[r²SCAN] Nb2MnB4 (Immm) (remark: the magnetic order is undecided): net moment = 0.00 μB/formula unit
[r2SCAN+U] hollandite-type KCr4O8: net moment = 9.00 μB/formula unit
[r²SCAN] HfTeO5 (P-1): net moment = 0.00 μB/formula unit
[WC] TiAgNiAl (P4mm) (remark: doubtful; another spin order may be lower): net moment = 0.54 μB/formula unit